Computed values

Task: estimate the r2SCAN+DMFT at 600 K with a fixed double counting result for Pb4Pd4VZr3 (P-43m) (double counting: fixed, bands: r2scan, kelvin: 600).
Answer: minimum of the magnetic-ion character at the VBM and at the CBM (DMFT, 0 if gapless or if the gap is set by a wide band) 0.00 %

Task: estimate the PBEsol+DMFT at 600 K with a fixed double counting result for Ti9K9SbTe17 (P3m1) (double counting: fixed, kelvin: 600).
Answer: minimum of the magnetic-ion character at the VBM and at the CBM (DMFT, 0 if gapless or if the gap is set by a wide band) 0.00 %

Task: estimate the r2SCAN+DMFT at 600 K with a fixed double counting result for InCo2Sc2 (P4/mbm) (double counting: fixed, bands: r2scan, kelvin: 600).
Answer: minimum of the magnetic-ion character at the VBM and at the CBM (DMFT, 0 if gapless or if the gap is set by a wide band) 0.00 %

Task: estimate the r2SCAN+DMFT at 600 K result for ReSrO4 (I4_1/a).
Answer: minimum of the magnetic-ion character at the VBM and at the CBM (DMFT, 0 if gapless or if the gap is set by a wide band) 60 %

Q: What does PBEsol+DMFT at 600 K with a fixed double counting give for Cu5Co3 (P4/mmm) (double counting: fixed, bands: pbesol, kelvin: 600)?
A: The minimum of the magnetic-ion character at the VBM and at the CBM (DMFT, 0 if gapless or if the gap is set by a wide band) is 0.00 %.

Task: estimate the r2SCAN+DMFT at 600 K with a fixed double counting result for Ru3MnSi6 (P-4c2) (double counting: fixed, bands: r2scan, kelvin: 600).
Answer: minimum of the magnetic-ion character at the VBM and at the CBM (DMFT, 0 if gapless or if the gap is set by a wide band) 0.00 %

Task: estimate the PBEsol+DMFT at 600 K with a fixed double counting result for TaTiCrS2 (I4mm) (double counting: fixed, bands: pbesol, kelvin: 600).
Answer: minimum of the magnetic-ion character at the VBM and at the CBM (DMFT, 0 if gapless or if the gap is set by a wide band) 0.00 %

Task: estimate the r2SCAN+DMFT at 600 K result for FeZnO2 (Fdd2) (double counting: following, kelvin: 600).
Answer: minimum of the magnetic-ion character at the VBM and at the CBM (DMFT, 0 if gapless or if the gap is set by a wide band) 0.00 %

Q: What does PBEsol+DMFT at 600 K with a fixed double counting give for Pd2TiIn (Fm-3m) (double counting: fixed, kelvin: 600)?
A: The minimum of the magnetic-ion character at the VBM and at the CBM (DMFT, 0 if gapless or if the gap is set by a wide band) is 0.00 %.

Q: What does r2SCAN+DMFT at 600 K with a fixed double counting give for Pt5Mn3 (Cmmm)?
A: The minimum of the magnetic-ion character at the VBM and at the CBM (DMFT, 0 if gapless or if the gap is set by a wide band) is 0.00 % and the average long-lived magnetic moment of the Mn atoms from DMFT is 3.87 Bohr magnetons.

Q: What does r2SCAN+DMFT at 600 K with a fixed double counting give for Co2TaB2 (C2/m) (double counting: fixed, bands: r2scan, kelvin: 600)?
A: The minimum of the magnetic-ion character at the VBM and at the CBM (DMFT, 0 if gapless or if the gap is set by a wide band) is 0.00 % and the average long-lived magnetic moment of the Co atoms from DMFT is 0.22 Bohr magnetons.

Q: What does PBEsol+DMFT at 600 K with a fixed double counting give for Pd6Ni2Te (C2/m) (double counting: fixed, bands: pbesol, kelvin: 600)?
A: The minimum of the magnetic-ion character at the VBM and at the CBM (DMFT, 0 if gapless or if the gap is set by a wide band) is 0.00 %.

Q: What does PBEsol+DMFT at 600 K with a fixed double counting give for BeCo2 (I4/mcm) (double counting: fixed, bands: pbesol, kelvin: 600)?
A: The minimum of the magnetic-ion character at the VBM and at the CBM (DMFT, 0 if gapless or if the gap is set by a wide band) is 0.00 %.

Q: What does PBEsol+DMFT at 600 K with a fixed double counting give for GaCr2N MAX phase (double counting: fixed, bands: pbesol, kelvin: 600)?
A: The minimum of the magnetic-ion character at the VBM and at the CBM (DMFT, 0 if gapless or if the gap is set by a wide band) is 0.00 %.

Q: What does PBEsol+DMFT at 600 K with no U on the anions give for VMnBiO5 (P-1) (double counting: following, bands: pbesol, kelvin: 600)?
A: The minimum of the magnetic-ion character at the VBM and at the CBM (DMFT, 0 if gapless or if the gap is set by a wide band) is 2 %.

Task: estimate the r2SCAN+DMFT at 600 K with U = 5.2 eV and a fixed double counting result for Ru8VTi2ScGe3As (P4/mmm) (u: 5.2, double counting: fixed, bands: r2scan, kelvin: 600).
Answer: minimum of the magnetic-ion character at the VBM and at the CBM (DMFT, 0 if gapless or if the gap is set by a wide band) 0.00 %

Q: What does PBEsol+DMFT at 600 K give for TiSc2N3 (C2/m)?
A: The minimum of the magnetic-ion character at the VBM and at the CBM (DMFT, 0 if gapless or if the gap is set by a wide band) is 0.00 %.

Q: What does r2SCAN+DMFT at 600 K with U = 6.8 eV and a fixed double counting give for tetragonal FeS (u: 6.8, double counting: fixed, bands: r2scan, kelvin: 600)?
A: The minimum of the magnetic-ion character at the VBM and at the CBM (DMFT, 0 if gapless or if the gap is set by a wide band) is 0.00 %.

Q: What does r2SCAN+DMFT at 600 K with a fixed double counting give for CoSr2N2 (I4/mmm) (double counting: fixed, bands: r2scan, kelvin: 600)?
A: The minimum of the magnetic-ion character at the VBM and at the CBM (DMFT, 0 if gapless or if the gap is set by a wide band) is 24 %.

Q: What does r2SCAN+DMFT at 600 K with a fixed double counting give for Nb2CrO3 (P4/mmm) (double counting: fixed, bands: r2scan, kelvin: 600)?
A: The minimum of the magnetic-ion character at the VBM and at the CBM (DMFT, 0 if gapless or if the gap is set by a wide band) is 0.00 %.

Q: What does r2SCAN+DMFT at 600 K with a fixed double counting give for Pb2Fe3 (R-3m)?
A: The minimum of the magnetic-ion character at the VBM and at the CBM (DMFT, 0 if gapless or if the gap is set by a wide band) is 0.00 %.

Q: What does r2SCAN+DMFT at 600 K with a fixed double counting give for CaCu5-type Fe5Gd (P6/mmm)?
A: The minimum of the magnetic-ion character at the VBM and at the CBM (DMFT, 0 if gapless or if the gap is set by a wide band) is 0.00 %.

Q: What does r2SCAN+DMFT at 600 K give for InCu4Mn (P6_3mc) (double counting: following, bands: r2scan, kelvin: 600)?
A: The minimum of the magnetic-ion character at the VBM and at the CBM (DMFT, 0 if gapless or if the gap is set by a wide band) is 0.00 %.

Q: What does r2SCAN+DMFT at 600 K with a fixed double counting give for MnV6Ta3Si2 (P3m1) (double counting: fixed, bands: r2scan, kelvin: 600)?
A: The minimum of the magnetic-ion character at the VBM and at the CBM (DMFT, 0 if gapless or if the gap is set by a wide band) is 0.00 %.

Task: estimate the PBEsol+DMFT at 600 K with a fixed double counting result for Co3Mn (Fm-3m) (double counting: fixed, bands: pbesol, kelvin: 600).
Answer: minimum of the magnetic-ion character at the VBM and at the CBM (DMFT, 0 if gapless or if the gap is set by a wide band) 0.00 % and average long-lived magnetic moment of the Mn atoms from DMFT 3.21 Bohr magnetons

Task: estimate the r2SCAN+DMFT at 600 K with a fixed double counting result for RhCo2 (Pnma) (double counting: fixed, bands: r2scan, kelvin: 600).
Answer: minimum of the magnetic-ion character at the VBM and at the CBM (DMFT, 0 if gapless or if the gap is set by a wide band) 0.00 %

Q: What does PBEsol+DMFT at 300 K with a fixed double counting give for TiFeLaSrSiN3 (P4/nmm) (double counting: fixed, bands: pbesol, kelvin: 300)?
A: The minimum of the magnetic-ion character at the VBM and at the CBM (DMFT, 0 if gapless or if the gap is set by a wide band) is 0.00 %.

Q: What does r2SCAN+DMFT at 600 K give for Os2RuO6 (Pbcn)?
A: The minimum of the magnetic-ion character at the VBM and at the CBM (DMFT, 0 if gapless or if the gap is set by a wide band) is 0.00 % and the quasi-particle weight from dynamical mean-field theory is 0.91.

Task: estimate the r2SCAN+DMFT at 600 K with a fixed double counting result for MnMoAs2 (P2_1/m) (double counting: fixed, bands: r2scan, kelvin: 600).
Answer: minimum of the magnetic-ion character at the VBM and at the CBM (DMFT, 0 if gapless or if the gap is set by a wide band) 0.00 % and average long-lived magnetic moment of the Mn atoms from DMFT 3.22 Bohr magnetons

Q: What does PBEsol+DMFT at 600 K give for α-Co2P2O7 (P2_1/c) (double counting: following, bands: pbesol, kelvin: 600)?
A: The minimum of the magnetic-ion character at the VBM and at the CBM (DMFT, 0 if gapless or if the gap is set by a wide band) is 93 %.

Q: What does PBEsol+DMFT at 600 K with a fixed double counting give for Fe3C4H6S3 (C2/m) (double counting: fixed, bands: pbesol, kelvin: 600)?
A: The minimum of the magnetic-ion character at the VBM and at the CBM (DMFT, 0 if gapless or if the gap is set by a wide band) is 0.00 %.

Q: What does PBEsol+DMFT at 600 K with a fixed double counting give for Pd3Ni2 (C2/c)?
A: The minimum of the magnetic-ion character at the VBM and at the CBM (DMFT, 0 if gapless or if the gap is set by a wide band) is 0.00 %.